1. Zr2B (space group No. 63): r2SCAN formation energy per atom -0.45 eV atom⁻¹
2. Cs2ZnBr4 (space group No. 11): r²SCAN+rVV10 formation energy per atom -1.68 eV atom⁻¹
3. Be2PdO4 (space group No. 65): r2SCAN formation energy per atom -1.36 eV atom⁻¹
4. W3CrB3 (space group No. 63): r2SCAN formation energy per atom -0.35 eV atom⁻¹
5. YSiS3 (space group No. 148): r2SCAN formation energy per atom -1.49 eV atom⁻¹
6. Mg3HgSe4 (space group Cmmm): r2SCAN formation energy per atom -1.07 eV atom⁻¹
7. WZrMo2S8 (space group No. 187): rVV10 formation energy per atom -1.02 eV atom⁻¹
8. RhP (space group No. 62): r2SCAN formation energy per atom -0.69 eV atom⁻¹
9. BaPtIrGe2 (space group No. 119): HSE06 formation energy per atom -0.74 eV atom⁻¹
10. CaMg2Ge2 (space group P4/nmm): r2SCAN formation energy per atom -0.42 eV atom⁻¹
11. Fe3CoPtNi7 (space group No. 47): r2SCAN (remark: doubtful: it includes the strain energy of another functional's geometry) formation energy per atom -0.15 eV atom⁻¹
12. Ni2CuAl4 (space group R3m): r2SCAN formation energy per atom -0.18 eV atom⁻¹